antiperovskite CdCNi₃ by AM05 => unit cell volume (5 atoms) 55.15 Å³
Zn₂STe (P3m1, #156) by PET-OMat-S (machine-learned potential) => unit cell volume (4 atoms) 99.24 Å³